DFT results

tetragonal ordered Mg0.25Hg0.5Cd0.25Te in I-42m by r2SCAN meta-GGA (remark: signs depend on the cell's orientation) => second-harmonic coefficient (d14) 143 pm/V
alpha-O2Sb by r2SCAN meta-GGA (remark: signs depend on the cell's orientation) => second-harmonic coefficient (d31) 1.58 pm/V, second-harmonic coefficient (d33) 0.54 pm/V, second-harmonic coefficient (d32) -0.10 pm/V
tetragonal AlGaSe4Zn in I-4 by r2SCAN meta-GGA (remark: signs depend on the cell's orientation) => second-harmonic coefficient (d14) 21.7 pm/V, second-harmonic coefficient (d31) 0.99 pm/V
hexagonal NiO2 in P63mc by r2SCAN meta-GGA (remark: signs depend on the cell's orientation) => second-harmonic coefficient (d31) -5.42 pm/V, second-harmonic coefficient (d33) 1.25 pm/V
orthorhombic ordered Sr0.5Ca0.5SnO3 in Pmn21 by r2SCAN meta-GGA (remark: signs depend on the cell's orientation) => second-harmonic coefficient (d33) 0.85 pm/V, second-harmonic coefficient (d32) -0.11 pm/V, second-harmonic coefficient (d31) -0.08 pm/V
tetragonal CuGaTe4Zn2 in I-42m by r2SCAN meta-GGA (remark: signs depend on the cell's orientation) => second-harmonic coefficient (d14) 94.6 pm/V
tetragonal Ag2BeSiTe4 in I-4 by r2SCAN meta-GGA (remark: signs depend on the cell's orientation) => second-harmonic coefficient (d14) 88.8 pm/V, second-harmonic coefficient (d31) 26.9 pm/V
LiC5H3O4N2·H2O in P1 by r2SCAN meta-GGA (remark: signs depend on the cell's orientation) => second-harmonic coefficient (d16) 0.33 pm/V, second-harmonic coefficient (d12) -0.06 pm/V, second-harmonic coefficient (d32) 0.02 pm/V, second-harmonic coefficient (d14) -0.01 pm/V
AgIn5Te8 in P-42m by r2SCAN meta-GGA (remark: signs depend on the cell's orientation) => second-harmonic coefficient (d14) -137 pm/V
β-AlNaO2 by r2SCAN meta-GGA (remark: signs depend on the cell's orientation) => second-harmonic coefficient (d33) -0.54 pm/V, second-harmonic coefficient (d31) 0.21 pm/V, second-harmonic coefficient (d32) 0.17 pm/V